1. GeSi3O8 (space group Cmmm): DFT (PBE) unit-cell volume (24 atoms) 202.8 Å³, volume per atom 8.448 Å³
2. NaCoO2 (space group P-3m1): MACE-MPA-0 (machine-learned potential) unit cell volume 39.80 Å³, number of formula units Z 1
3. MoPtRuTa (space group Ama2, no. 40): r2SCAN meta-GGA unit cell volume (16 atoms) 249.5 Å³, volume per atom 15.60 Å³
4. Al6CoPt2Ru (space group P3m1, no. 156): DFT (PBEsol) volume of the unit cell (10 atoms) 150.8 Å³